Calculated properties

Ta2NbCo9 in P-3m1, No. 164 / r²SCAN / unit-cell volume (12 atoms) 140.2 Å³
BaCuZn2 in R-3m, No. 166 / PET-OMAD-S (machine-learned potential) / unit cell volume (hexagonal axes) 271.3 Å³ / number of formula units Z 3
C10H7N3 in P-1, No. 2 / rVV10 (remark: doubtful: the cell isn't fully relaxed) / conventional cell volume 402.2 Å³ / number of atoms in the cell 40
Sr4Al6O12Se in I-43m / HSE06 / volume of the conventional unit cell 808.7 Å³ / number of atoms in the cell 46
gadolinium oxychloride in P4/nmm, No. 129 / PBEsol / unit cell volume 101.1 Å³ / number of formula units Z 2
K2HoMoO4(PO4) in Ibca, No. 73 / r²SCAN / unit cell volume (104 atoms) 1631 Å³
Ca9ReO9 in P4/nmm / r²SCAN / cell volume V (Z = 4) 1048 Å³ / volume per atom 13.79 Å³
Al4P3N in P-43m, No. 215 / GFN1-xTB (tight binding) / unit cell volume 153.3 Å³ / number of atoms in the cell 8
Au in Fm-3m / PBE / unit cell volume (4 atoms) 72.91 Å³
Cd3Se2Te in P63mc / Stillinger-Weber (force field) / volume of the conventional unit cell (Z = 2) 356.2 Å³
CsLaTe2 in R3m, No. 160 / PBEsol / cell volume V (hexagonal axes, Z = 3) 501.8 Å³
Rb2MnGeS4 in I-42m, No. 121 / r²SCAN / unit cell volume (Z = 2) 414.1 Å³ / volume per atom 25.88 Å³
BaGe2Te3 in P-3m1, No. 164 / r²SCAN / unit cell volume 384.7 Å³ / number of formula units Z 2 / volume per atom 32.06 Å³
HfZrC2 in P4/mmm / r²SCAN / cell volume V 51.12 Å³ / number of atoms in the cell 4 / volume per atom 12.78 Å³
NaTePO5 in P-1, No. 2 / HSE06 / volume of the conventional unit cell (Z = 2) 219.5 Å³
Pb2CdGeTe4 in R-3m / r2SCAN+rVV10 / unit cell volume (hexagonal axes, Z = 3) 729.8 Å³
AgS2O5 in C2/c, No. 15 / rev-vdW-DF2 / unit-cell volume 499.0 Å³ / number of formula units Z 4
ordered In0.25Ga0.75P0.25Sb0.75 in R3m, No. 160 / PET-OMat-S (machine-learned potential) / conventional cell volume (hexagonal axes, 24 atoms) 698.0 Å³ / volume per atom 29.08 Å³
L10 NiPd / EAM (force field) / unit cell volume (2 atoms) 26.27 Å³
Ca3Al2Ge4 in C2/m, No. 12 / PBEsol / volume of the conventional unit cell (Z = 2) 391.2 Å³ / volume per atom 21.73 Å³
Al3Sb4 in R3m / r2SCAN+rVV10 / unit-cell volume (hexagonal axes) 1238 Å³ / number of formula units Z 6
SiH3Br in P21/c / r2SCAN+rVV10 / conventional cell volume (Z = 4) 334.2 Å³
Zr2TiAl3 in P63/mmc, No. 194 / PET-MAD-S 1.6 (machine-learned potential) / unit cell volume 220.3 Å³ / number of atoms in the cell 12 / volume per atom 18.36 Å³
Ga3O in P6322, No. 182 / PBEsol / cell volume (8 atoms) 122.6 Å³
Ti5Si in R32, No. 155 / r²SCAN / unit cell volume (hexagonal axes) 291.0 Å³ / number of formula units Z 3
titanium monosulfide in P-6m2, No. 187 / r²SCAN / volume of the conventional unit cell 29.82 Å³ / number of formula units Z 1
ScGe2TaO6 in Amm2, No. 38 / PET-OMAD-S (machine-learned potential) / cell volume V 263.9 Å³ / number of formula units Z 2
LaNb2Al4 in I4/mmm / HISS+SOC / cell volume (Z = 2) 270.8 Å³
Y2ZrO5 in C2/c, No. 15 / MACE-MPA-0+D3(BJ) (machine-learned potential) / cell volume 464.3 Å³ / number of formula units Z 4 / volume per atom 14.51 Å³
ZnCdSSe in Pmc21, No. 26 / PET-OMAD-S (machine-learned potential) / cell volume V 187.5 Å³ / number of formula units Z 2
Sr2RuH6 in Fm-3m / LDA / unit cell volume (36 atoms) 413.8 Å³ / volume per atom 11.49 Å³
ordered Hf0.5Ti0.5O2 in I-4m2, No. 119 / optB88-vdW / volume of the unit cell (12 atoms) 154.9 Å³ / volume per atom 12.91 Å³